First-principles data

Formula, Symmetry, Theory, ΔHf [eV atom⁻¹], measured
Be19B2C9, R3m, r2SCANh, -0.3, -
Ag1 Au4 Sb1, Cmmm, r²SCAN, 0.1, -
Al2 Li4 Nb4 O25 Ti5, P1, HSEsol, -2.9, -
Cl5 Cu1 Np1, C2/c, r2SCAN+U+rVV10, -1.7, -
PtTe, R-3m, r2SCAN+rVV10, -0.4, -
Ru2 W3, R-3m, RPA@r2SCAN, 0.3, -
Ag1 Se2 Sn1, I4_1/amd, r2SCAN+rVV10, -0.3, "Ag1 Se2 Sn1 (Fm-3m): formation enthalpy -124.9 kJ/mol (298 K, saturated solid solution based on Ag1 Se2 Sn1, extrapolated from 210-310 C, galvanic cell EMF)"
C2 Hf1 Se2 Ti3, P3m1, GGA-PBEsol, -1.2, -
Cs2 O12 U3 W1, C2/m, r2SCAN+U, -3.0, -
Ga1 Mn1 Ni1 Ti1, F-43m, r²SCAN, -0.3, -
Ir4 Sc3 Si4, Immm, r²SCAN, -1.1, -
Au1 Ga2 Zr2, P4/mbm, r²SCAN, -0.7, -